| Compound | Symmetry | Method | Result |
|---|---|---|---|
| C12H14FeN2O2S2 | No. 2 | r²SCAN+rVV10 | electron density of states mass 8.9 m_e; effective density of conduction states at 300 K 6.6e+20 per cm³; distance to the next conduction band 0.01 eV; hole mass 15 m_e; hole density of states mass 11 m_e; effective density of valence states at 300 K 8.6e+20 per cm³ |
| Gd3YO6 | No. 148 | r2SCAN meta-GGA | electron density of states mass 0.62 m_e; effective density of conduction states at 300 K 1.2e+19 per cm³; distance to the next conduction band of its spin 0.51 eV; hole mass 11 m_e; hole density of states mass 19 m_e; effective density of valence states at 300 K 2.1e+21 per cm³ |
| CaSn5Se6 | No. 12 | r²SCAN+rVV10 | electron density of states mass 0.19 m_e; effective density of conduction states at 300 K 2.1e+18 per cm³; distance to the next conduction band 0.64 eV; hole mass 0.16 m_e; hole density of states mass 0.20 m_e; effective density of valence states at 300 K 2.3e+18 per cm³ |
| TlBiTeSe | No. 160 | r²SCAN+rVV10 | electron density of states mass 0.14 m_e; effective density of conduction states at 300 K 1.3e+18 per cm³; distance to the next conduction band 0.86 eV; hole mass 0.19 m_e; hole density of states mass 0.17 m_e; effective density of valence states at 300 K 1.8e+18 per cm³ |
| Cs2Na2ZnAs2 | R-3m | r²SCAN+rVV10 | electron density of states mass 0.27 m_e; effective density of conduction states at 300 K 3.6e+18 per cm³; distance to the next conduction band 1.73 eV; hole mass 2.2 m_e; hole density of states mass 8.7 m_e; effective density of valence states at 300 K 6.4e+20 per cm³ |
| Rb2PtI2Br4 | No. 139 | r²SCAN+rVV10 | electron density of states mass 0.48 m_e; effective density of conduction states at 300 K 8.3e+18 per cm³; distance to the next conduction band 1.04 eV; hole mass 1.0 m_e; hole density of states mass 3.0 m_e; effective density of valence states at 300 K 1.3e+20 per cm³ |
| RbLu2CuSe3S | No. 63 | r2SCAN meta-GGA | electron density of states mass 0.76 m_e; effective density of conduction states at 300 K 1.7e+19 per cm³; distance to the next conduction band 0.03 eV; hole mass 1.1 m_e; hole density of states mass 1.2 m_e; effective density of valence states at 300 K 3.4e+19 per cm³ |
| Ag2AsOF5 | No. 44 | r2SCAN meta-GGA | electron density of states mass 0.54 m_e; effective density of conduction states at 300 K 1e+19 per cm³; distance to the next conduction band 3.38 eV; hole mass 20 m_e; hole density of states mass 24 m_e; effective density of valence states at 300 K 3e+21 per cm³ |
| Tl2BaPuCl8 | No. 10 | r²SCAN+rVV10 | electron density of states mass 6.0 m_e; effective density of conduction states at 300 K 3.7e+20 per cm³; distance to the next conduction band of its spin 0.00 eV; distance to the conduction bottom of the other spin 1.29 eV; hole mass 1.1 m_e; hole density of states mass 0.87 m_e |
| MoF5 (molybdenum pentafluoride) | No. 12 | r²SCAN+U+rVV10 | electron density of states mass 10 m_e; effective density of conduction states at 300 K 8.2e+20 per cm³; distance to the next conduction band of its spin 0.00 eV; distance to the conduction bottom of the other spin 0.06 eV; hole mass 14 m_e; hole density of states mass 15 m_e |
| SO3 | P21/c | r²SCAN+rVV10 | electron density of states mass 0.80 m_e; effective density of conduction states at 300 K 1.8e+19 per cm³; distance to the next conduction band 0.70 eV; hole mass 4.9 m_e; hole density of states mass 4.7 m_e; effective density of valence states at 300 K 2.6e+20 per cm³ |
| C7H15F6N2O2P | No. 4 | r²SCAN+rVV10 | electron density of states mass 7.7 m_e; effective density of conduction states at 300 K 5.4e+20 per cm³; distance to the next conduction band 0.00 eV; hole mass 3.0 m_e; hole density of states mass 4.0 m_e; effective density of valence states at 300 K 2e+20 per cm³ |
| Ca3Th2PuP6 | No. 12 | r²SCAN+rVV10 | electron density of states mass 5.6 m_e; effective density of conduction states at 300 K 3.3e+20 per cm³; distance to the next conduction band of its spin 0.04 eV; hole mass 0.97 m_e; hole density of states mass 0.95 m_e; effective density of valence states at 300 K 2.3e+19 per cm³ |
| NdBrCl2 | No. 11 | r²SCAN+rVV10 | electron density of states mass 1.1 m_e; effective density of conduction states at 300 K 3e+19 per cm³; distance to the next conduction band 0.20 eV; hole mass 3.3 m_e; hole density of states mass 3.5 m_e; effective density of valence states at 300 K 1.7e+20 per cm³ |
| ScAm2NbO7 | No. 74 | r2SCAN meta-GGA | electron density of states mass 7.9 m_e; effective density of conduction states at 300 K 5.6e+20 per cm³; distance to the next conduction band of its spin 0.00 eV; distance to the conduction bottom of the other spin 0.90 eV; hole mass 2.0 m_e; hole density of states mass 1.3 m_e |
| Na3GaH6 | Cmc21 | r2SCAN meta-GGA | electron density of states mass 1.2 m_e; effective density of conduction states at 300 K 3.4e+19 per cm³; distance to the next conduction band 0.34 eV; hole mass 2.3 m_e; hole density of states mass 5.5 m_e; effective density of valence states at 300 K 3.2e+20 per cm³ |
| MgIn2Br3Cl | No. 71 | r²SCAN+rVV10 | electron density of states mass 1.3 m_e; effective density of conduction states at 300 K 3.5e+19 per cm³; distance to the next conduction band 0.71 eV; hole mass 0.78 m_e; hole density of states mass 1.6 m_e; effective density of valence states at 300 K 5.1e+19 per cm³ |
| CuS3Br | No. 53 | r2SCAN meta-GGA | electron density of states mass 1.5 m_e; effective density of conduction states at 300 K 4.4e+19 per cm³; distance to the next conduction band 0.00 eV; hole mass 2.5 m_e; hole density of states mass 2.7 m_e; effective density of valence states at 300 K 1.1e+20 per cm³ |
| Mg2TiO2(BO3) | Pbam | r²SCAN+U | electron density of states mass 6.2 m_e; effective density of conduction states at 300 K 3.9e+20 per cm³; distance to the next conduction band of its spin 0.00 eV; hole mass 26 m_e; hole density of states mass 26 m_e; effective density of valence states at 300 K 3.2e+21 per cm³ |
| ZnGa2Te3Se | No. 1 | r²SCAN+rVV10 | electron density of states mass 0.23 m_e; effective density of conduction states at 300 K 2.7e+18 per cm³; distance to the next conduction band 0.56 eV; hole mass 0.48 m_e; hole density of states mass 1.0 m_e; effective density of valence states at 300 K 2.6e+19 per cm³ |
| Ag2CdGeTe3Se | No. 8 | r²SCAN+rVV10 | electron density of states mass 0.084 m_e; effective density of conduction states at 300 K 6.1e+17 per cm³; distance to the next conduction band 1.55 eV; hole mass 0.44 m_e; hole density of states mass 0.96 m_e; effective density of valence states at 300 K 2.3e+19 per cm³ |
| C26H24Cl6N2O2Pt | No. 2 | r²SCAN+rVV10 | electron density of states mass 6.0 m_e; effective density of conduction states at 300 K 3.7e+20 per cm³; distance to the next conduction band 0.07 eV; hole mass 9.4 m_e; hole density of states mass 9.7 m_e; effective density of valence states at 300 K 7.6e+20 per cm³ |
| LiPO3 (lithium metaphosphate) | No. 14 | r2SCAN meta-GGA | electron density of states mass 0.60 m_e; effective density of conduction states at 300 K 1.2e+19 per cm³; distance to the next conduction band 0.32 eV; hole mass 6.9 m_e; hole density of states mass 8.2 m_e; effective density of valence states at 300 K 5.9e+20 per cm³ |
| Cd2OS | No. 122 | r2SCAN meta-GGA | electron density of states mass 0.11 m_e; effective density of conduction states at 300 K 9.7e+17 per cm³; distance to the next conduction band 3.39 eV; hole mass 1.1 m_e; hole density of states mass 1.3 m_e; effective density of valence states at 300 K 3.8e+19 per cm³ |
| Cu2MnZrS4 | No. 121 | r2SCAN meta-GGA | electron density of states mass 1.7 m_e; effective density of conduction states at 300 K 5.6e+19 per cm³; distance to the next conduction band of its spin 0.02 eV; hole mass 2.6 m_e; hole density of states mass 4.1 m_e; effective density of valence states at 300 K 2.1e+20 per cm³ |
| CaMg6MnO8 | No. 123 | r²SCAN+U | electron density of states mass 0.35 m_e; effective density of conduction states at 300 K 5.3e+18 per cm³; distance to the next conduction band of its spin 1.79 eV; hole mass 2.1 m_e; hole density of states mass 4.6 m_e; effective density of valence states at 300 K 2.5e+20 per cm³ |
| Fr2PoO3 | No. 147 | r²SCAN+rVV10 | electron density of states mass 1.7 m_e; effective density of conduction states at 300 K 5.4e+19 per cm³; distance to the next conduction band 0.61 eV; hole mass 3.8 m_e; hole density of states mass 5.6 m_e; effective density of valence states at 300 K 3.3e+20 per cm³ |
| Na3Sr3Bi2P | No. 189 | r²SCAN+rVV10 | electron density of states mass 0.13 m_e; effective density of conduction states at 300 K 1.2e+18 per cm³; distance to the next conduction band 0.30 eV; hole mass 0.31 m_e; hole density of states mass 0.69 m_e; effective density of valence states at 300 K 1.4e+19 per cm³ |
| La3InS6 | No. 18 | r2SCAN meta-GGA | electron density of states mass 0.74 m_e; effective density of conduction states at 300 K 1.6e+19 per cm³; distance to the next conduction band 0.00 eV; hole mass 1.3 m_e; hole density of states mass 2.0 m_e; effective density of valence states at 300 K 7e+19 per cm³ |
| CaMo(BO3)2 | No. 15 | r²SCAN+U | electron density of states mass 9.4 m_e; effective density of conduction states at 300 K 7.2e+20 per cm³; distance to the next conduction band of its spin 1.13 eV; hole mass 9.8 m_e; hole density of states mass 14 m_e; effective density of valence states at 300 K 1.2e+21 per cm³ |
| MgHfWO6 | No. 102 | r2SCAN meta-GGA | electron density of states mass 5.3 m_e; effective density of conduction states at 300 K 3.1e+20 per cm³; distance to the next conduction band 0.09 eV; hole mass 2.1 m_e; hole density of states mass 2.1 m_e; effective density of valence states at 300 K 7.8e+19 per cm³ |
| FrY2F7 | Cmmm | r2SCAN meta-GGA | electron density of states mass 0.52 m_e; effective density of conduction states at 300 K 9.5e+18 per cm³; distance to the next conduction band 0.96 eV; hole mass 4.0 m_e; hole density of states mass 6.6 m_e; effective density of valence states at 300 K 4.3e+20 per cm³ |